Crystal	Symmetry	Functional	Colour CIELAB (L*)	Colour CIELAB (a*)	Colour CIELAB (b*)	Colour CIELAB (C*)
ThAl2	P6/mmm	DFT (r2SCAN)	80	3	-3	4
Al₂AuLaMg	Imm2, #44	DFT (r2SCAN)	81	0.00	3	3
La₂Rh₄Si₃Ti	P4̄m2, #115	DFT (r2SCAN)	75	-3	1	4
AlBa₂Ge₃	Fmmm, #69	DFT (r2SCAN)	70	-8	1	8
Ag₆AuBi	P4/mmm, #123	DFT (r2SCAN)	87	3	8	9
Hf5Al3N	P63/mcm	DFT (r2SCAN)	78	1	7	7
Al₈Rh₂Ti	Immm, #71	DFT (r2SCAN)	75	4	0.00	4
C₂NZr₆	P4₂/mnm, #136	DFT (r2SCAN)	70	0.00	2	2
AlNb₆Ru₂	C2/m, #12	DFT (r2SCAN)	83	0.00	4	4
Ge₃Y	Cmcm, #63	DFT (r2SCAN)	84	0.00	6	6
SnZn₃Zr₂	Fmmm, #69	DFT (r2SCAN)	74	3	4	5
Zn₄Zr	Imma, #74	DFT (r2SCAN)	79	-2	9	9
CaLa4Pt4	I4/m	DFT (r2SCAN)	77	2	33	33
Fe₄PdV	F4̄3m, #216	DFT (r2SCAN)	81	0.00	1	1
Ag₄In₅	C2/m, #12	DFT (r2SCAN)	92	0.00	-1	1
B₄CaMn	Cmmm, #65	DFT (r2SCAN)	76	-2	5	6
Au₃BaCa	Cmcm, #63	DFT (r2SCAN)	74	2	6	7
AgGe₄La₂Zn₃	P4̄m2, #115	DFT (r2SCAN)	80	0.00	-1	1
HfRuZr	I4mm, #107	DFT (r2SCAN)	78	-1	-3	3
Au₆Ti₂Zn	C2/m, #12	DFT (r2SCAN)	76	2	-3	4
Ga₂InSc	P4/mmm, #123	DFT (r2SCAN)	88	-2	4	4
La6Al2CO	Fm-3m	DFT (r2SCAN)	78	5	3	6
InRh₅S₈	F4̄3m, #216	DFT (r2SCAN)	70	3	1	3
BaCa₄Zn₂	Cmmm, #65	DFT (r2SCAN)	83	-1	12	12
Ca₃InMg₂	Cmmm, #65	DFT (r2SCAN)	83	-4	1	4
Au₃CaPd	Cmcm, #63	DFT (r2SCAN)	79	1	4	4
BiSeY₂	R3̄m, #166	r2SCAN+rVV10	62	3	-10	10
Te₄Zr	P4/mcc, #124	r2SCAN+rVV10	71	-2	-3	4
Ca₃Ni₂Si₄	C2/m, #12	DFT (r2SCAN)	75	-1	13	13
Bi₁₂Ir₄Sr	Im3̄, #204	r2SCAN+rVV10	81	0.00	0.00	0.00
Ca₃Ga₄Zn₄	Immm, #71	DFT (r2SCAN)	82	0.00	20	20
GeNi₂SiY	I4mm, #107	DFT (r2SCAN)	68	4	-1	4